Computed values

* Sc2Nb3Si4 (P21/c): r2SCAN intensity reflection coefficient at 450 nm 47 %, intensity reflection coefficient at 550 nm 48 %, intensity reflection coefficient at 633 nm 50 %, intensity reflection coefficient at 650 nm 50 %
* triclinic CdZn3Mg2S2Se4 (No. 1), ε_biax = -1.5% in the (100) plane: PBEsol lowest ω_opt(Γ) (< 0 if imaginary) 47.89 cm^-1
* CaPd3Ti4O12 (Im-3), holes: r²SCAN + spin-orbit coupling (remark: The undoped crystal's own electrons and holes change the coefficient by 10 μV/K or more up to 10¹⁹ per cm³ at 600 K and up to 10²⁰ at 900 K, and the second set's often at heavier doping and lower temperature too. Those values, of which some even have their sign reversed, hang on the gap, and on giving electrons and holes the same relaxation time. r2SCAN usually makes a gap too narrow. HSE06 gives these bands a gap of 2.12 eV; The holes are so heavy that they may hop rather than move in bands, which the calculation assumes) thermopower at 900 K for a doping level of 1e+18 cm⁻³ -393 uV/K, thermopower at 900 K for a doping level of 1e+19 cm⁻³ -288 uV/K, thermopower at 900 K for a doping level of 1e+20 cm⁻³ 352 uV/K, thermopower at 900 K for a doping level of 1e+21 cm⁻³ 264 uV/K
* monoclinic Co4Fe (No. 12): r2SCAN net magnetization 2.20 T, DOS spin polarization at E_F -66 % [experiment: Fe0.2Co0.8 (alloy): saturation moment per atom = 1.95 μB]
* orthorhombic Ru6Nb5Ta (No. 71): r2SCAN interband ε_2 at 0.5 eV 61, interband ε_2 at 0.75 eV 38, interband ε_2 at 1 eV 40, interband ε_2 at 1.25 eV 39, interband ε_2 at 1.5 eV 37, interband ε_2 at 2 eV 34
* CaIrSn2 (Cmcm), (041) surface: r2SCAN surface energy σ 0.87 J m⁻²
* tetragonal Sn3VHf4 (No. 140): r2SCAN V_zz(Hf) -4.92 ×10²¹ V/m², EFG asymmetry (Hf) 0.03, size of the Hf NMR quadrupolar coupling C_Q 401 MHz, frequency of the uppermost Hf NQR line 85.9 MHz, V_zz(V) -3.55 ×10²¹ V/m², EFG asymmetry (V) 0.00
* Pna21 BiInO3(100) on F-43m CdTe(110): r²SCAN+rVV10 with HSE06 band edges ΔE_v (film relative to the substrate) -1.67 eV
* C4H15B11Br6Ge (P-1): r²SCAN+D3(BJ) cell volume per atom 13.3 Å^3/atom
* orthorhombic AlInN2(110) [wurtzite (10-10)]/trigonal AgScSe2(10-10) interface: r²SCAN+rVV10 work of interfacial separation 1.29 J m⁻², smallest cross-interface atomic separation 1.91 angstrom, potential step due to the interface dipole -1.21 eV
* triclinic InZn3AgS5 (No. 1), H interstitial (H_i), in the growth limit that most favours this defect: r²SCAN with HSE06 band edges charge-state +1 formation energy (E_F at the VB maximum) 0.00 eV, charge-state -1 formation energy (E_F at the VB maximum) 3.88 eV
* trigonal Cd2MgS2Te (No. 156), under an applied pressure of 3 GPa: PBEsol lowest ω_opt(Γ) (< 0 if imaginary) 23.77 cm^-1
* tetragonal In4Au3PdLa2 (No. 115): r2SCAN V_zz(La) 4.39 ×10²¹ V/m², EFG asymmetry (La) 0.13, size of the La NMR quadrupolar coupling C_Q 21.8 MHz, frequency of the uppermost La NQR line 4.67 MHz
* Ba4In2Te2S5 (P4/mbm): r²SCAN+rVV10 mean Bader atomic volume of barium 26.7 Å3, mean Bader atomic volume of indium 19.7 Å3, mean Bader atomic volume of tellurium 43.4 Å3, mean Bader atomic volume of sulfur 30.7 Å3
* non-crystalline As5Ge10Se45Te40: r²SCAN+rVV10 (remark: a learned potential made the glass) static dielectric constant ε_0 20.2
* Cu0.5Ag0.5AlS2 (I-42d), random alloy: r2SCAN enthalpy of formation -0.93 eV per atom